DFT results

| Formula | Symmetry | Theory | Result |
|---|---|---|---|
| Bi3YS4Se2 | Pm | PET-OMAD-S+D3(BJ) (machine-learned potential) | unit-cell volume 249.1 Å³; number of formula units Z 1 |
| IrScH3 | Cmcm | DFT (r2SCAN) | unit-cell volume (20 atoms) 176.8 Å³ |
| InCu2Y2 | C2/m | DFT (PBEsol) | unit-cell volume (10 atoms) 205.7 Å³ |
| NiCuAl2 | P4/mmm | MACE-MPA-0 (machine-learned potential) | unit-cell volume (4 atoms) 49.95 Å³ |
| MoSSe | Pmma | rev-vdW-DF2 | unit-cell volume (12 atoms) 230.2 Å³ |
| LaY4Ag | P4/mmm | SG4 | unit-cell volume 175.8 Å³; number of formula units Z 1; volume per atom 29.30 Å³ |
| PbV2O6 (lead(II) metavanadate) | C2/m | r²SCANh | unit-cell volume (Z = 2) 274.1 Å³; volume per atom 15.23 Å³ |
| ordered BaZr0.5Ti0.5O3 | P4/mmm | DFT (PBE) | unit-cell volume 140.9 Å³; number of atoms in the cell 10 |